First-principles data

r²SCAN+rVV10 predicts that trigonal WTaInAsSe2 (P3m1, no. 156) has a net magnetization of 0.00 μ_B/atom. r²SCAN+U predicts that triclinic indium tungsten oxide (In3WO7) (P1, no. 1) has a net magnetization of 0.00 μ_B/atom. r²SCAN predicts that cubic lithium silver copper fluoride (Li4AgCu3F12) (Im-3, no. 204) has a net magnetization of 0.10 μ_B/atom. r²SCAN predicts that LiNpF4 (C2/c) has a net magnetization of 0.00 μ_B/atom. PBEsol gives tetragonal barium chromium nickel arsenide (BaCrNiAs2) (I-4m2, no. 119) (biaxially strained by +1.2% in the (100) plane) a net magnetization of 0.39 μ_B/atom. HSE06 gives tau-manganese aluminum (uniaxially strained by +1% along [100], zero transverse strain) a net magnetization of 1.84 μ_B/atom. r²SCAN+U predicts that trigonal WFeNaK3O8 (P3m1, no. 156) has a net magnetization of 0.00 μ_B/atom. r²SCAN gives tetragonal Ti6IrCo intermetallic (I4/mmm, no. 139) ([110]–[001] shear strain: +6.75%) a net magnetization of 0.14 μ_B/atom. r²SCAN gives Mn6FeGaN2 (Fm-3m) a net magnetization of 2.26 μ_B/atom. r²SCAN predicts that monoclinic Ba3Sn3Bi4 intermetallic (Cm, no. 8) has a net magnetization of 0.00 μ_B/atom. HSEsol gives wurtzite zinc telluride a net magnetization of 0.00 μ_B/atom. HISS predicts that the (100) face of tetragonal calcium manganese ruthenium silicide (CaMnRuSi2) (I-4m2, no. 119) (d_slab = 7.9 Å) has a net magnetization of 0.75 μ_B/atom. r²SCAN gives La4CoAg3 (P4/mmm) a net magnetization of 0.00 μ_B/atom. PBEsol gives cubic CoAu7 intermetallic (Fm-3m, no. 225) (remark: not the ground state; doubtful) a net magnetization of 0.21 μ_B/atom. r²SCAN predicts that tetragonal cerium lead hydride (Ce2PbH2) (I4/mmm, no. 139) has a net magnetization of 0.00 μ_B/atom. r²SCAN predicts that Co2NiGa4 (I4/mmm) has a net magnetization of 0.00 μ_B/atom. r²SCAN+rVV10 predicts that hexagonal InSnBi intermetallic (P6_3/mmc, no. 194) has a net magnetization of 0.00 μ_B/atom. r²SCAN+U gives Cd(VO)2(PO4)2 (Fdd2) a net magnetization of 0.13 μ_B/atom. r²SCAN predicts that hexagonal hafnium iron germanide (Hf2Fe3Ge) (P6_3/mmc, no. 194) has a net magnetization of 0.76 μ_B/atom. r²SCAN+U gives Li2FeCl4 (Imma) a net magnetization of 0.00 μ_B/atom. r²SCAN+rVV10 predicts that triclinic potassium plumbite (P-1, no. 2) has a net magnetization of 0.00 μ_B/atom. r²SCAN+rVV10 predicts that orthorhombic silver cadmium aluminum telluride (AgCdAlTe3) (C222_1, no. 20) has a net magnetization of 0.00 μ_B/atom. r²SCAN predicts that tetragonal Y14ScIn intermetallic (P4/mmm, no. 123) has a net magnetization of 0.00 μ_B/atom. r²SCAN predicts that triclinic lithium yttrium zirconium oxide (LiYZr11O23) (P1, no. 1) has a net magnetization of 0.00 μ_B/atom. PBEsol gives monoclinic Co3Cu2In intermetallic (C2/m, no. 12) a net magnetization of 0.71 μ_B/atom. r²SCAN predicts that LaY2Zr (R3m) has a net magnetization of 0.01 μ_B/atom. r²SCAN gives hexagonal Mg2CoGa intermetallic (P6_3/mmc, no. 194) a net magnetization of 0.00 μ_B/atom. TASK gives the (100) face of monoclinic potassium gadolinium palladium oxide (KGdPdO3) (C2/m, no. 12) (d_slab = 18.8 Å) a net magnetization of 1.17 μ_B/atom. r²SCAN predicts that tetragonal calcium indium germanide (Ca5In2Ge) (I4/mcm, no. 140) has a net magnetization of 0.00 μ_B/atom. LDA predicts that tetragonal CoNi2Ga intermetallic (P4/mmm, no. 123) has a net magnetization of 0.43 μ_B/atom. LDA predicts that monoclinic Fe3CoPt2 intermetallic (P2/m, no. 10) has a net magnetization of 1.77 μ_B/atom. r²SCAN gives cubic MgCo2 intermetallic (Fd-3m, no. 227) a net magnetization of 1.06 μ_B/atom.